{"formula": "monoclinic calcium amidoborane", "sg": "C2, No. 5", "xc": "r²SCAN+rVV10", "highest phonon frequency [cm-1]": 3528, "highest longitudinal phonon frequency at gamma [cm-1]": 3528, "mean phonon frequency [cm-1]": 1170, "Debye temperature of the mean phonon frequency [K]": 2245, "widest phonon gap [cm-1]": 1054, "zero point energy [meV/atom]": 217.6}
{"formula": "monoclinic VNi5", "sg": "C2/m, No. 12", "case": "under uniaxial strain of +1.5% in the [001] direction, other dimensions fixed", "xc": "PET-OMat-S (machine-learned potential)", "energy relative to the unstrained cell [meV/atom]": 2.524, "uniaxial stress, positive in tension [GPa]": 4.801}
{"formula": "Ce2USe5", "sg": "Pnma", "xc": "r²SCAN+rVV10", "formation energy [eV/atom]": -2.00}
{"formula": "Hg3UTe2Cl6", "sg": "P21/c", "xc": "r²SCAN+rVV10", "shear modulus [GPa]": 7.9, "Young's modulus [GPa]": 20.9, "Poisson ratio": 0.32, "density [g/cm³]": 5.94, "hydrostatic bulk modulus [GPa]": 19.4, "universal anisotropy index": 2.6, "experiment": "Hg3UTe2Cl6 (monoclinic): density = 5.929 g/cm³ (153 K, X-ray density)"}
{"formula": "tetragonal ScV2Ga4", "sg": "I4/mmm, No. 139", "xc": "r²SCAN", "quadrupole coupling size (V) [MHz]": 6.07, "highest NQR line (V) [MHz]": 1.30, "field gradient Vzz (Ga) [×10²¹ V/m²]": -7.04, "field gradient's asymmetry (Ga)": 0.05, "quadrupole coupling size (Ga) [MHz]": 29.1, "highest NQR line (Ga) [MHz]": 14.6}
{"formula": "orthorhombic Cs2MnSnTe4", "sg": "Fddd, No. 70", "xc": "r²SCAN+rVV10", "quadrupole coupling size (Mn) [MHz]": 5.72, "highest NQR line (Mn) [MHz]": 1.67, "field gradient Vzz (Sn) [×10²¹ V/m²]": -0.30, "field gradient's asymmetry (Sn)": 0.70, "field gradient Vzz (Te) [×10²¹ V/m²]": 48.0, "field gradient's asymmetry (Te)": 0.38}
{"formula": "trigonal Sc3Rh4Zn5", "sg": "P-3m1, No. 164", "xc": "r²SCAN", "density [g/cm³]": 7.98, "cohesive energy [eV/atom]": 4.03, "states at Fermi level [per eV per atom]": 0.638}
{"formula": "Sc2RuGa", "sg": "P4/mmm", "xc": "r²SCAN", "shear modulus [GPa]": 62.4, "Young's modulus [GPa]": 158, "Poisson ratio": 0.27, "density [g/cm³]": 6.17, "hydrostatic bulk modulus [GPa]": 112, "universal anisotropy index": 0.37}
{"formula": "tetragonal AgIn5Ga4", "sg": "P4/mmm, No. 123", "xc": "r²SCAN", "electrons per atom (filled shells, Ag 4d)": 9.8, "band centre from the Fermi level (filled shells, Ag 4d) [eV]": -5.21, "electrons per atom (filled shells, In 5s)": 1.2, "band centre from the Fermi level (filled shells, In 5s) [eV]": -4.84, "electrons per atom (filled shells, In 5p)": 1.8, "band centre from the Fermi level (filled shells, In 5p) [eV]": -3.99}
{"formula": "monoclinic Al2SeSCl2", "sg": "Pm, No. 6", "xc": "r²SCAN+D4", "onset of strong absorption (10 per μm) [eV]": 4.970, "reflectance at 589 nm [%]": 12.10, "refractive index at 589 nm": 2.067, "extinction coefficient at 589 nm": 0.000, "refractive index at 193 nm": 2.703, "extinction coefficient at 193 nm": 1.616}
{"formula": "alpha-calcium pentafluoroaluminate", "sg": "C2/c, No. 15", "case": "Mg-for-Al substitution (MgAl), in the growth limit that most favours this defect", "xc": "r²SCAN with HSE06 band edges", "remark": "further charges may be stable", "formation energy with Fermi level in mid gap [eV]": -0.90}
{"formula": "tetragonal Hf4Ni15Ga", "sg": "P4/mmm, No. 123", "xc": "r²SCAN", "states at the Fermi level per eV per atom of its element (Hf 5d)": 0.062, "states at the Fermi level per eV per atom of its element (Ni 3d)": 0.27, "states at the Fermi level per eV per atom of its element (Ga 4s)": 0.014, "states at the Fermi level per eV per atom of its element (Ga 4p)": 0.073}
{"formula": "tetragonal TaMnPd14", "sg": "P4/mmm, No. 123", "xc": "r²SCAN", "resistivity times mean free path along worst axis [×10⁻¹⁶ Ω m²]": 14.1, "spin polarisation of current [%]": 6}
{"formula": "alpha-CsCl", "sg": "Pm-3m", "xc": "RPBE", "electronic permittivity": 2.49, "experiment": "electronic permittivity = 2.6 (square of refractive index)"}
{"formula": "trigonal TlSrIO6", "sg": "P312, No. 149", "xc": "r²SCAN", "electron mass (in the ab plane) [m_e]": 0.41, "electron mass (along c) [m_e]": 0.59}
{"formula": "B2 VRu", "sg": "Pm-3m, No. 221", "case": "Mo-for-Ru substitution (Mo_{Ru}), 1 out of 16", "xc": "r²SCAN", "lattice constant a [Å]": 2.990, "mean distance from the doped site to its 8 nearest neighbours [Å]": 2.512, "change in volume per atom [%]": 0.387}